- zinc indium sulfide (P63mc, No. 186): PET-OMat-S+D3(BJ) (machine-learned potential) unit cell volume (14 atoms) 318.3 Å³
- β-diniobium carbide: LDA unit cell volume (Z = 3) 120.8 Å³, volume per atom 13.42 Å³
- SrVPb2 (I4/mmm, No. 139): PBEsol unit-cell volume (Z = 4) 447.1 Å³
- Ti (P6/mmm): HSE06 unit cell volume (3 atoms) 50.79 Å³
- LaN2 (Fm-3m, No. 225): AM05 volume of the unit cell 190.6 Å³, number of atoms in the cell 12, volume per atom 15.88 Å³
- Ta3C2 (P-3m1, No. 164): r²SCAN conventional cell volume (Z = 1) 64.05 Å³
- 2H-silver gallium oxide (P63/mmc, No. 194): r²SCAN unit cell volume 96.08 Å³, number of formula units Z 2
- Cs3RuO4 (I4/mmm): PET-OMat-S (machine-learned potential) conventional cell volume (16 atoms) 383.3 Å³
- Y4Co5 (C2/m, No. 12): PBE unit cell volume (Z = 2) 339.8 Å³
- MoSSe (P-6m2): PET-OMat-S+D3(BJ) (machine-learned potential) unit-cell volume 111.3 Å³, number of atoms in the cell 6, volume per atom 18.55 Å³
- NaTaWO6 (Pnma): r2SCANh cell volume 553.7 Å³, number of formula units Z 4
- KBa2Bi3O9 (P-3m1): r²SCAN unit cell volume (15 atoms) 239.7 Å³
- ScRuPtIn (F-43m, No. 216): r²SCAN cell volume V (16 atoms) 267.2 Å³
- Pb3ZnSeTe3 (Cm, No. 8): PBEsol unit cell volume 500.6 Å³, number of atoms in the cell 16
- MgYNS (P4/mmm, No. 123): r²SCAN unit cell volume 65.74 Å³, number of atoms in the cell 4, volume per atom 16.43 Å³
- Ti3Nb2B2 (Cmmm): r²SCAN cell volume V (14 atoms) 191.4 Å³
- antimony trisulfide (R-3c, No. 167): PBEsol (remark: doubtful: it relaxed to a cell whose proportions differ from the given one's by over 8%) volume of the conventional unit cell (hexagonal axes, 30 atoms) 780.7 Å³
- Tl2Pb2Te3 (R-3m, No. 166): r2SCAN+rVV10 unit cell volume (hexagonal axes, Z = 3) 740.0 Å³
- Ni4Ag5Sn3 (P3m1, No. 156): PBEsol cell volume 187.1 Å³, number of formula units Z 1
- CsPbF3 (R3c): LAK cell volume (hexagonal axes, Z = 6) 666.8 Å³
- KAsO2 (Ama2): HSE06 unit cell volume (Z = 4) 292.8 Å³
- indium oxide (C2/m, No. 12): r²SCAN conventional cell volume (20 atoms) 265.4 Å³
- Ti2VIr5 (Pbam, No. 55): r²SCAN volume of the unit cell 229.3 Å³, number of atoms in the cell 16
- BiSbSe3 (Cm, No. 8): PET-MAD-S 1.6+D3(BJ) (machine-learned potential) volume of the conventional unit cell (30 atoms) 837.1 Å³